Calculated properties

formula  theory  mean linear thermal expansion coefficient at room temperature from r2SCAN [10⁻⁶/K]  mean linear CTE (300–1000 K, r2SCAN) [10⁻⁶/K]  average Grüneisen parameter at room temperature (r2SCAN)  isochoric temperature derivative of pressure at room temperature from r2SCAN [MPa/K]  lab value
CuAu-ordered GaSb₀.₅As₀.₅  r2SCAN+rVV10, quasi-harmonic to first order  6.5  7.0  0.80  1.23  -
Zn₂SiO₄-II  r2SCAN, quasi-harmonic to first order  2.3  3.7  0.39  1.00  Zn2SiO4 (willemite, R-3): linear thermal expansion coefficient = 0.8 10⁻⁶/K (300 K, average over axes), Grüneisen parameter = 0.52 (high-temperature limit, thermal expansion)